DFT results

formula; case; theory; calculated lowest direct band-gap energy E_dir [eV]
cubic sodium selenoantimonate; (001) biaxial strain, ε = +1%; HSE06@PBE; 1.996